Calculations on Pr₅Ni₆In₁₁ (space group Cmmm, no. 65) with r2SCAN yield a Pr 5d partial density of states at the Fermi level per eV per Pr atom of 0.44, a Ni 3d partial density of states at the Fermi level per eV per Ni atom of 0.46, an In 5s partial density of states at the Fermi level per eV per In atom of 0.031 and an In 5p partial density of states at the Fermi level per eV per In atom of 0.19. With HSE06 + spin-orbit coupling, we obtain for electrons in the conduction band of Ag₃PO₄ (silver orthophosphate) (space group Pmn2₁, no. 31) a Seebeck coefficient at 900 K and a carrier concentration of 1e+18 cm⁻³ of -530 uV/K, a Seebeck coefficient at 900 K and a carrier concentration of 1e+19 cm⁻³ of -334 uV/K and a Seebeck coefficient at 900 K and a carrier concentration of 1e+20 cm⁻³ of -153 uV/K. With r2SCAN, we obtain for ScZrTi₂Sb₂ (space group I4mm, no. 107) a shear modulus of 55.5 GPa, a Young's modulus of 142 GPa, a Poisson's ratio σ of 0.28, a mass per unit volume of 6.31 g cm⁻³, a bulk modulus of 106 GPa and a universal anisotropy index A^U of 0.96. Calculations on YScPd₂ (space group P4/mmm, no. 123) with r2SCAN yield a bulk resistivity times mean free path along the axis where the product is largest of 9.49 ×10⁻¹⁶ Ω m². With r2SCAN+rVV10 with HSE06 band edges, we obtain for antisite Se on the Al sublattice (Se_Al) in Al₄SnSe₇ (space group Pc, no. 7) (site 2a at 0 0.06 0, in the growth that favours it most) a formation energy E_f of the defect with charge +3 for a Fermi level at the top of the valence band of 1.26 eV, a formation energy E_f of the defect with charge +2 for a Fermi level at the top of the valence band of 1.35 eV, a formation energy E_f of the defect with charge +1 for a Fermi level at the top of the valence band of 1.51 eV, a formation energy E_f of the defect with charge 0 for a Fermi level at the top of the valence band of 2.14 eV, a formation energy E_f of the defect with charge -1 for a Fermi level at the top of the valence band of 3.58 eV and a formation energy E_f of the defect with charge -2 for a Fermi level at the top of the valence band of 5.82 eV. Calculations on p-type carriers in MgHg₂CdS₄ (space group I4̄2m, no. 121) with r2SCAN + spin-orbit coupling (remark: The undoped crystal's own electrons and holes change the coefficient by 10 μV/K or more up to 10¹⁸ per cm³ at 900 K, and the second set's often at heavier doping and lower temperature too. Those values hang on the gap, and on giving electrons and holes the same relaxation time. r2SCAN usually makes a gap too narrow. HSE06 gives these bands a gap of 1.74 eV) yield a Seebeck coefficient at 900 K and a carrier concentration of 1e+18 cm⁻³ of 738 uV/K, a Seebeck coefficient at 900 K and a carrier concentration of 1e+19 cm⁻³ of 554 uV/K, a Seebeck coefficient at 900 K and a carrier concentration of 1e+20 cm⁻³ of 358 uV/K and a Seebeck coefficient at 900 K and a carrier concentration of 1e+21 cm⁻³ of 172 uV/K. With r2SCAN, we obtain for the (001) surface of YRh4Si2 (space group Pnma) (ending in 2 Rh over Y) a work function Φ of 4.0 eV. With r2SCAN, we obtain for W₂AlB (space group P6₃/mmc, no. 194) a mean Bader atomic volume of tungsten of 17.4 Å³, a mean Bader atomic volume of aluminum of 10.7 Å³ and a mean Bader atomic volume of boron of 8.7 Å³. With r2SCAN, we obtain for Mg3NiPt2In3 (space group P-62m) an unscreened free-carrier plasma energy ħω_p of 5.33 eV, a lowest of the three principal unscreened plasma energies of 4.90 eV, a lowest bulk plasmon energy of 12.83 eV, a quasi-static Q_LSPR (−ε1/ε2) at 633 nm of 0.77, a solar energy absorption of an opaque layer of 29 % and a VLT (10 nm film) of 27 %. Calculations on NiHg₄ (space group Im3̄m, no. 229) with r2SCAN yield an average Ni Bader charge of 0.11 e and an average Hg Bader charge of -0.03 e. Calculations on LaRhBi₂ (space group P4/nmm, no. 129) with r2SCAN+rVV10 yield a perceptual lightness L* of 74, an a* (CIELAB colour) of 2, a b* of 1 and a colour coordinate C* (CIELAB) of 2. With r2SCAN with the coupling to phonons, we obtain for Ti₃Ru₃AsP₂ (space group P3, no. 143) (spin-orbit: if heavy) an electronic heat capacity coefficient calculated with r2SCAN, after any correction for spin-orbit interaction of 67.65 mJ/(mol K²).